Calculated properties

r2SCAN+U gives BaLa3Ti4O12 (P1) a vibrational entropy (50 K) of 32 J/(mol K), a vibrational entropy (100 K) of 112 J/(mol K), a vibrational entropy (200 K) of 286 J/(mol K), a vibrational entropy (298 K) of 434 J/(mol K), a vibrational entropy (600 K) of 744 J/(mol K) and a vibrational entropy (1000 K) of 990 J/(mol K).
r2SCAN+U predicts that LaTi(PO$_{4}$)$_{2}$ (C2, #5) has a vibrational entropy (50 K) of 14 J/(mol K), a vibrational entropy (100 K) of 53 J/(mol K), a vibrational entropy (200 K) of 134 J/(mol K), a vibrational entropy (298 K) of 205 J/(mol K), a vibrational entropy (600 K) of 366 J/(mol K) and a vibrational entropy (1000 K) of 506 J/(mol K).
r2SCAN predicts that Ba$_{4}$Sb$_{6}$O$_{19}$ (I23, #197) has a vibrational entropy (50 K) of 46 J/(mol K), a vibrational entropy (100 K) of 157 J/(mol K), a vibrational entropy (200 K) of 386 J/(mol K), a vibrational entropy (298 K) of 583 J/(mol K), a vibrational entropy (600 K) of 1015 J/(mol K) and a vibrational entropy (1000 K) of 1366 J/(mol K).
r2SCAN gives Cs$_{2}$PaF$_{7}$ (C2/c, #15) a vibrational entropy (50 K) of 54 J/(mol K), a vibrational entropy (100 K) of 128 J/(mol K), a vibrational entropy (200 K) of 247 J/(mol K), a vibrational entropy (298 K) of 332 J/(mol K), a vibrational entropy (600 K) of 496 J/(mol K) and a vibrational entropy (1000 K) of 621 J/(mol K).